Calculated properties

SevenNet-l3i5 (machine-learned potential) gives BaBi2Sc2O7 in R32 a cell volume per atom of 21.0 Å3/atom.
r2SCAN meta-GGA gives TiTa3 in Fm-3m a cell volume per atom of 17.9 Å3/atom.
r2SCAN meta-GGA gives Am2PoO2 in I4/mmm a cell volume per atom of 21.4 Å3/atom.
r2SCAN+rVV10 gives Tl3Ba2NpTe6 in C2/m a cell volume per atom of 38.3 Å3/atom.